DFT results

At the r2SCAN meta-GGA level, the 197Au Mössbauer spectrum of LaMgAuIn (space group F-43m, No. 216) shows a gold quadrupole splitting Δ of 0.00 mm/s. At the r2SCAN meta-GGA level, Ca2Mg(BO3)2 (space group R-3m, No. 166) shows an average Bader charge of Ca of 1.63 e, an average Bader charge of Mg of 1.77 e, an average Bader charge of B of 2.40 e and an average Bader charge of O of -1.64 e. According to r2SCAN meta-GGA, clinopyroxene ZnSiO3 (space group C2/c) has a stiffness coefficient c46 of 14.3 GPa. According to r2SCAN meta-GGA, ZrNiBi (space group F-43m) has a Bi 6p electron count per atom (filled states) of 3.7 and a band center ε_6p − EF of occupied Bi states of -4.51 eV. According to r2SCAN meta-GGA, Ti2FeGa (space group P4/mmm, No. 123) has a formation energy from the elements of -0.37 eV atom⁻¹. According to r2SCAN meta-GGA, ordered CaZn2In0.5Ga1.5 (space group P-4m2, No. 115) has a Ca-site Vzz of 1.27 ×10²¹ V/m², a η of the EFG at Ca of 0.08, a modulus of the calcium nuclear quadrupole coupling e²Qq/h of 1.26 MHz, a max. NQR freq. (Ca) of 0.269 MHz, an In-site Vzz of -7.89 ×10²¹ V/m² and a η of the EFG at In of 0.00. According to r2SCAN+rVV10, ordered AgIn0.5Ga0.5Se2 (space group I-4, No. 82) (evaluated at temperature T = 300 K) has a phonon thermal conductivity of 0.54 W m⁻¹ K⁻¹, an isotope-pure lattice thermal conductivity (LTC) of 0.54 W m⁻¹ K⁻¹, a κL at 100 nm grain size of 0.48 W m⁻¹ K⁻¹, a lattice thermal diffusivity of 0.35 mm²/s, an isochoric heat capacity per unit volume of 1.53 MJ/(m³ K) and a heat-capacity-weighted anharmonic phonon linewidth as a percentage of frequency of 6.7. At the r2SCAN+rVV10 level, Fr2TlInCl6 (space group Fm-3m, No. 225) shows an energy above the convex hull of 1 meV/atom, a ρ of 4.86 g/cc and a formation energy per atom including spin-orbit coupling of -1.791 eV atom⁻¹.